Computed values

magnesium orthotellurate (space group R-3, No. 148) / r²SCAN with HSE06 band edges (remark: only lower bounds) / n type limit below conduction band: 0.52 eV